Computed values

| compound | space group | method | result |
|---|---|---|---|
| orthorhombic Fe2Mn | Cmcm | r2SCAN | 3d orbital population per Mn atom (occupied states) 5.7; centroid of the occupied Mn 3d PDOS (EF = 0) -2.84 eV; 3d orbital population per Fe atom (occupied states) 6.7; centroid of the occupied Fe 3d PDOS (EF = 0) -3.02 eV |
| monoclinic Ag3Al2Ga3 | C2/m | r2SCAN | 3p orbital population per Al atom (occupied states) 2.2; centroid of the occupied Al 3p PDOS (EF = 0) -3.96 eV |
| orthorhombic BiO9SmW2 | Pnma | r2SCAN | 5d orbital population per W atom (occupied states) 3.1; occupied W 5d band centre relative to the VBM -4.19 eV; 2p orbital population per O atom (occupied states) 4.8; occupied O 2p band centre relative to the VBM -2.47 eV |
| LaCeBr6 | Amm2 | r2SCAN+rVV10 | 5d orbital population per La atom (occupied states) 1.6; 4f orbital population per La atom (occupied states) 0.2; occupied La 4f band centre relative to the VBM -2.55 eV; 5d orbital population per Ce atom (occupied states) 1.6; 4f orbital population per Ce atom (occupied states) 1.2; occupied Ce 4f band centre relative to the VBM -0.24 eV |
| Ca2GeS4 | Ama2 | r2SCAN | 4s orbital population per Ge atom (occupied states) 1.2; occupied Ge 4s band centre relative to the VBM -9.64 eV; 4p orbital population per Ge atom (occupied states) 2.2; 3p orbital population per S atom (occupied states) 5.0; occupied S 3p band centre relative to the VBM -1.74 eV |
| rhombohedral GdLa4Se5 | R-3m | r2SCAN+rVV10 | 5d orbital population per La atom (occupied states) 2.1; 4f orbital population per La atom (occupied states) 0.2; centroid of the occupied La 4f PDOS (EF = 0) -2.24 eV; 5d orbital population per Gd atom (occupied states) 2.1; 4f orbital population per Gd atom (occupied states) 7.1; centroid of the occupied Gd 4f PDOS (EF = 0) -6.21 eV |
| hexagonal CmF3 | P63/mmc | r2SCAN | per-atom curium 6d orbital population (occupied states) 0.9; ε_6d − E_VBM (Cm, occupied states) -4.42 eV; per-atom curium 5f orbital population (occupied states) 7.1; ε_5f − E_VBM (Cm, occupied states) -0.61 eV; 2p orbital population per F atom (occupied states) 5.5; occupied F 2p band centre relative to the VBM -3.56 eV |
| orthorhombic LaTe4Y3 | Cmmm | r2SCAN+rVV10 | 5d orbital population per La atom (occupied states) 2.3; 4f orbital population per La atom (occupied states) 0.2; centroid of the occupied La 4f PDOS (EF = 0) -1.93 eV; 4d orbital population per Y atom (occupied states) 2.2; 5s orbital population per Te atom (occupied states) 1.6; centroid of the occupied Te 5s PDOS (EF = 0) -12.81 eV |
| tetragonal CGeSc2Y | P4/mmm | r2SCAN | 4d orbital population per Y atom (occupied states) 2.1; 3d orbital population per Sc atom (occupied states) 1.8; centroid of the occupied Sc 3d PDOS (EF = 0) -2.39 eV; 4s orbital population per Ge atom (occupied states) 1.4; centroid of the occupied Ge 4s PDOS (EF = 0) -8.76 eV; 4p orbital population per Ge atom (occupied states) 3.3 |
| orthorhombic Hf6NiRu5 | Immm | r2SCAN | 5d orbital population per Hf atom (occupied states) 2.9; centroid of the occupied Hf 5d PDOS (EF = 0) -3.07 eV; 3d orbital population per Ni atom (occupied states) 8.7; centroid of the occupied Ni 3d PDOS (EF = 0) -2.74 eV; 4d orbital population per Ru atom (occupied states) 7.4; centroid of the occupied Ru 4d PDOS (EF = 0) -2.95 eV |
| VPt9Zn2 | P4/mmm | r2SCAN | 3d orbital population per V atom (occupied states) 3.8; centroid of the occupied V 3d PDOS (EF = 0) -2.45 eV; 5d orbital population per Pt atom (occupied states) 9.0; centroid of the occupied Pt 5d PDOS (EF = 0) -3.56 eV; 3d orbital population per Zn atom (occupied states) 10; centroid of the occupied Zn 3d PDOS (EF = 0) -7.09 eV |
| orthorhombic Ag2MnSbSe4 | Pmn21 | r2SCAN+rVV10 | 5p orbital population per Sb atom (occupied states) 2.5; 4p orbital population per Se atom (occupied states) 4.7; centroid of the occupied Se 4p PDOS (EF = 0) -3.21 eV |
| orthorhombic Ag2Cs2Te4Ti | C222 | r2SCAN+rVV10 | 5p orbital population per Cs atom (occupied states) 6.0; occupied Cs 5p band centre relative to the VBM -8.74 eV; 4d orbital population per Ag atom (occupied states) 9.9; occupied Ag 4d band centre relative to the VBM -4.04 eV; 3d orbital population per Ti atom (occupied states) 2.8; occupied Ti 3d band centre relative to the VBM -1.75 eV |
| monoclinic Ca4Ir2Mg3 | C2/m | r2SCAN | 5d orbital population per Ir atom (occupied states) 8.9; centroid of the occupied Ir 5d PDOS (EF = 0) -1.95 eV |
| monoclinic Ba2CRu2Si2 | C2/m | r2SCAN | 5p orbital population per Ba atom (occupied states) 6.0; centroid of the occupied Ba 5p PDOS (EF = 0) -13.51 eV; 4d orbital population per Ru atom (occupied states) 7.4; centroid of the occupied Ru 4d PDOS (EF = 0) -2.91 eV; 3p orbital population per Si atom (occupied states) 3.1; centroid of the occupied Si 3p PDOS (EF = 0) -2.56 eV |
| monoclinic FeGe2Y | P21/m | r2SCAN | 4d orbital population per Y atom (occupied states) 2.1; centroid of the occupied Y 4d PDOS (EF = 0) -2.64 eV; 3d orbital population per Fe atom (occupied states) 7.0; centroid of the occupied Fe 3d PDOS (EF = 0) -2.13 eV; 4s orbital population per Ge atom (occupied states) 1.4; centroid of the occupied Ge 4s PDOS (EF = 0) -9.18 eV |
| triclinic C9H13NO3 | P-1 | r2SCAN+rVV10 | 2p orbital population per C atom (occupied states) 2.7; occupied C 2p band centre relative to the VBM -4.70 eV; 1s orbital population per H atom (occupied states) 0.7; occupied H 1s band centre relative to the VBM -5.02 eV; 2p orbital population per O atom (occupied states) 4.7; occupied O 2p band centre relative to the VBM -3.38 eV |
| tetragonal HgReTi2 | P4/mmm | r2SCAN | 3d orbital population per Ti atom (occupied states) 2.9; centroid of the occupied Ti 3d PDOS (EF = 0) -1.98 eV; 5d orbital population per Re atom (occupied states) 6.1; centroid of the occupied Re 5d PDOS (EF = 0) -2.52 eV; 5d orbital population per Hg atom (occupied states) 9.8; centroid of the occupied Hg 5d PDOS (EF = 0) -7.93 eV |
| NaPtTeO6 | P-31c | r2SCAN | 2p orbital population per O atom (occupied states) 4.9; centroid of the occupied O 2p PDOS (EF = 0) -3.11 eV |
| monoclinic K3S6U2Y | C2/m | r2SCAN+rVV10 | 3p orbital population per K atom (occupied states) 6.0; centroid of the occupied K 3p PDOS (EF = 0) -15.17 eV; 4d orbital population per Y atom (occupied states) 1.7; 6d orbital population per U atom (occupied states) 2.0; 5f orbital population per U atom (occupied states) 3.1; centroid of the occupied U 5f PDOS (EF = 0) -0.52 eV |
| rhombohedral Cl6CoPdRb2 | R-3m | r2SCAN+U | 3p orbital population per Cl atom (occupied states) 5.6; occupied Cl 3p band centre relative to the VBM -2.12 eV |
| hexagonal B2InNb3 | P63/mmc | r2SCAN | 4d orbital population per Nb atom (occupied states) 4.1; centroid of the occupied Nb 4d PDOS (EF = 0) -2.61 eV; 5s orbital population per In atom (occupied states) 1.1; centroid of the occupied In 5s PDOS (EF = 0) -5.38 eV; 5p orbital population per In atom (occupied states) 2.1; centroid of the occupied In 5p PDOS (EF = 0) -2.62 eV |
| orthorhombic Ba4InN | Cmcm | r2SCAN+rVV10 | 2p orbital population per N atom (occupied states) 4.7; centroid of the occupied N 2p PDOS (EF = 0) -1.77 eV |
| triclinic C8H9NO6 | P-1 | r2SCAN+rVV10 | 2p orbital population per N atom (occupied states) 3.6; occupied N 2p band centre relative to the VBM -6.65 eV |
| monoclinic AcGeO5Sc | C2/c | r2SCAN | 4s orbital population per Ge atom (occupied states) 0.5; occupied Ge 4s band centre relative to the VBM -6.72 eV; 4p orbital population per Ge atom (occupied states) 1.0; occupied Ge 4p band centre relative to the VBM -3.92 eV; 2p orbital population per O atom (occupied states) 4.9; occupied O 2p band centre relative to the VBM -2.00 eV |
| monoclinic CaO6Ra2U | C2/m | r2SCAN | 6d orbital population per U atom (occupied states) 1.9; occupied U 6d band centre relative to the VBM -2.74 eV; 5f orbital population per U atom (occupied states) 2.5; occupied U 5f band centre relative to the VBM -1.60 eV; 2p orbital population per O atom (occupied states) 4.9; occupied O 2p band centre relative to the VBM -1.60 eV |
| Ta7Co6 | R-3m | r2SCAN | 5d orbital population per Ta atom (occupied states) 4.1; centroid of the occupied Ta 5d PDOS (EF = 0) -2.51 eV; 3d orbital population per Co atom (occupied states) 7.8; centroid of the occupied Co 3d PDOS (EF = 0) -2.19 eV |
| monoclinic S2Se2V5 | C2/m | r2SCAN | 3d orbital population per V atom (occupied states) 3.9; centroid of the occupied V 3d PDOS (EF = 0) -2.11 eV; 4p orbital population per Se atom (occupied states) 4.6; centroid of the occupied Se 4p PDOS (EF = 0) -4.69 eV; 3p orbital population per S atom (occupied states) 4.7; centroid of the occupied S 3p PDOS (EF = 0) -5.28 eV |
| tetragonal CaGePt3 | P4mm | r2SCAN | 5d orbital population per Pt atom (occupied states) 9.1; centroid of the occupied Pt 5d PDOS (EF = 0) -3.29 eV; 4s orbital population per Ge atom (occupied states) 1.5; centroid of the occupied Ge 4s PDOS (EF = 0) -9.65 eV; 4p orbital population per Ge atom (occupied states) 2.9; centroid of the occupied Ge 4p PDOS (EF = 0) -4.27 eV |
| LaNiAu2 | Cmcm | r2SCAN | 5d orbital population per La atom (occupied states) 2.3; centroid of the occupied La 5d PDOS (EF = 0) -2.89 eV; 4f orbital population per La atom (occupied states) 0.2; centroid of the occupied La 4f PDOS (EF = 0) -2.20 eV; 3d orbital population per Ni atom (occupied states) 9.0; centroid of the occupied Ni 3d PDOS (EF = 0) -1.27 eV |
| tetragonal Al2MgNi2 | P4/mbm | r2SCAN | 3d orbital population per Ni atom (occupied states) 9.0; centroid of the occupied Ni 3d PDOS (EF = 0) -2.29 eV; 3p orbital population per Al atom (occupied states) 2.7; centroid of the occupied Al 3p PDOS (EF = 0) -3.99 eV |
| rhombohedral GaRh3Y2 | R-3m | r2SCAN | 4d orbital population per Y atom (occupied states) 2.0; centroid of the occupied Y 4d PDOS (EF = 0) -2.54 eV; 4d orbital population per Rh atom (occupied states) 8.4; centroid of the occupied Rh 4d PDOS (EF = 0) -2.47 eV; 4s orbital population per Ga atom (occupied states) 1.1; centroid of the occupied Ga 4s PDOS (EF = 0) -7.41 eV |